{"compound": "CdSr2O3", "space_group": "P-3m1", "method": "r²SCAN", "S(298.15 K) [J/(mol K)]": 163.80}
{"compound": "Ti2Ba3O6", "space_group": "I4/mmm", "method": "r²SCAN", "hull distance [meV/atom]": 48, "E_coh [eV/atom]": 6.05, "DOS at E_F [per eV per atom]": 0.29, "band-structure Sommerfeld coefficient γ_band [mJ/(mol K²)]": 7.5, "ρ [g/cc]": 5.80}
{"compound": "Mn2TiV3P6O24", "space_group": "R3", "method": "r²SCAN", "hull distance [meV/atom]": 3, "E_coh [eV/atom]": 5.69, "DOS at E_F [per eV per atom]": 0.20, "band-structure Sommerfeld coefficient γ_band [mJ/(mol K²)]": 16.9, "ρ [g/cc]": 3.33}
{"compound": "Li2B2O8H4", "space_group": "P2_1/c", "method": "r2SCAN+rVV10", "C_V at 50 K [J/(mol K)]": 19, "C_V at 100 K [J/(mol K)]": 59, "C_V at 200 K [J/(mol K)]": 141, "C_V at 298 K [J/(mol K)]": 203, "C_V at 600 K [J/(mol K)]": 301, "C_V at 1000 K [J/(mol K)]": 344}
{"compound": "CrTa7", "space_group": "Cmmm", "method": "PBEsol+DMFT", "electronic specific heat coefficient C_el/T [mJ/(mol K²)]": 26.240}
{"compound": "MoWVTa", "space_group": "F-43m", "method": "r²SCAN", "hull distance [meV/atom]": 67, "E_coh [eV/atom]": 6.65, "DOS at E_F [per eV per atom]": 0.85, "band-structure Sommerfeld coefficient γ_band [mJ/(mol K²)]": 8.04, "ρ [g/cc]": 13.63, "formation energy per atom including spin-orbit coupling [eV/atom]": -0.091}
{"compound": "Cu3Au-type Ni3Pt", "method": "PBEsol+DMFT", "electronic specific heat coefficient C_el/T [mJ/(mol K²)]": 38.636}
{"compound": "CaSc4Cu5", "space_group": "P4/mmm", "method": "r²SCAN", "hull distance [meV/atom]": 26, "E_coh [eV/atom]": 3.98, "DOS at E_F [per eV per atom]": 0.60, "band-structure Sommerfeld coefficient γ_band [mJ/(mol K²)]": 14.2, "ρ [g/cc]": 5.01}
{"compound": "Zr3Se", "space_group": "P4_2/n", "method": "r2SCAN, quasi-harmonic to first order, at constant pressure, with the electrons' part, if any", "r2SCAN-calculated heat capacity Cp at room temperature [J/(mol K)]": 98.4}
{"compound": "Mn4YBaP4", "space_group": "P4/mmm", "system": "1.5 GPa", "method": "PBEsol+DMFT", "electronic specific heat coefficient C_el/T [mJ/(mol K²)]": 87.86}
{"compound": "RuMn", "space_group": "P4/mmm", "method": "PBEsol+DMFT", "electronic specific heat coefficient C_el/T [mJ/(mol K²)]": 21.26}
{"compound": "Ca3SSe2", "space_group": "Immm", "method": "r²SCAN", "lowest zone-centre optic mode frequency (negative when imaginary) [cm⁻¹]": 114.9, "direction-averaged CLTE at room temperature [×10⁻⁶ K⁻¹]": 13.40, "macroscopic Grüneisen parameter at room temperature": 1.422, "C_p at room temperature [J/(mol K)]": 143.58, "S(298.15 K) [J/(mol K)]": 195.00}